BaCu₂O₃ (space group Cmmm, #65) | PBEsol+U | highest LO frequency of the IR-active modes: 647 cm^-1